Simulation summary

When AuMo26 in Im-3m is calculated with DFT (r2SCAN), the ρ_calc is 10.53 g/cm3, the energy above the convex hull of competing phases is 61 meV per atom, the cohesive energy per atom is 5.49 eV atom⁻¹ and the DOS(E_F) is 0.70 per eV per atom.